First-principles data

[PET-OMat-S (machine-learned potential)] orthorhombic NbW2MoC4 [Cmm2]: VRH shear modulus G = 221.0 GPa, isotropic Young's modulus in the Voigt–Reuss–Hill (VRH) scheme = 545.0 GPa, Hill-averaged Poisson ratio = 0.233, longitudinal sound speed in the polycrystalline material = 7.392 km s⁻¹, shear sound speed (polycrystalline) = 4.362 km s⁻¹, elastic Debye temperature θ_D = 650.9 K
[MACE-MPA-0 (machine-learned potential)] triclinic Y4V3GaO12 [P-1]: VRH shear modulus G = 68.58 GPa, isotropic Young's modulus in the Voigt–Reuss–Hill (VRH) scheme = 181.9 GPa, Hill-averaged Poisson ratio = 0.327, longitudinal sound speed in the polycrystalline material = 6.968 km s⁻¹, shear sound speed (polycrystalline) = 3.536 km s⁻¹, elastic Debye temperature θ_D = 520.4 K
[SevenNet-l3i5 (machine-learned potential)] tetragonal Nb2NiRu [P4/mmm], 1 + 1 superlattice: VRH shear modulus G = 26.43 GPa, isotropic Young's modulus in the Voigt–Reuss–Hill (VRH) scheme = 76.07 GPa, elastic constant C11 = 238.1 GPa, elastic constant C12 = 170.0 GPa, elastic constant C13 = 208.4 GPa, elastic constant C33 = 276.1 GPa
[PET-OMat-S (machine-learned potential)] VPdN2 [I-42d]: VRH shear modulus G = 23.55 GPa, isotropic Young's modulus in the Voigt–Reuss–Hill (VRH) scheme = 67.60 GPa, elastic constant C11 = 200.2 GPa, elastic constant C12 = 167.8 GPa, elastic constant C13 = 150.8 GPa, elastic constant C33 = 220.5 GPa
[PET-MAD-S 1.6 (machine-learned potential)] Cd2Zn2Hg2S3Se3 [Cm]: VRH shear modulus G = 18.74 GPa, isotropic Young's modulus in the Voigt–Reuss–Hill (VRH) scheme = 50.58 GPa, highest Gamma-point phonon wavenumber of the calculated cell = 299.0 cm-1, ΔH_mix relative to Cd2Hg4S3Se3 (Cm) and Cd2Zn4S3Se3 (Cm) = 11.57 meV atom⁻¹, Hill-averaged Poisson ratio = 0.349, longitudinal sound speed in the polycrystalline material = 3.677 km s⁻¹
[BEEF-vdW] trigonal BaCaAsP [P3m1]: VRH shear modulus G = 24.36 GPa, isotropic Young's modulus in the Voigt–Reuss–Hill (VRH) scheme = 60.73 GPa, ΔH_mix relative to BaCaAs2 (P-6m2) and BaCaP2 (P-6m2) = 9.876 meV atom⁻¹, Hill-averaged Poisson ratio = 0.246, longitudinal sound speed in the polycrystalline material = 4.359 km s⁻¹, shear sound speed (polycrystalline) = 2.528 km s⁻¹
[MACE-MPA-0 (machine-learned potential)] monoclinic Rb3Tl2InO6 [C2/m]: VRH shear modulus G = 28.91 GPa, isotropic Young's modulus in the Voigt–Reuss–Hill (VRH) scheme = 76.32 GPa, Hill-averaged Poisson ratio = 0.320, longitudinal sound speed in the polycrystalline material = 3.918 km s⁻¹, shear sound speed (polycrystalline) = 2.016 km s⁻¹, elastic Debye temperature θ_D = 261.2 K
[DFT (PBEsol)] rhombohedral NaLaHf2O6 [R3]: VRH shear modulus G = 72.27 GPa, isotropic Young's modulus in the Voigt–Reuss–Hill (VRH) scheme = 186.1 GPa, elastic constant C11 = 278.6 GPa, elastic constant C12 = 118.1 GPa, elastic constant C13 = 90.74 GPa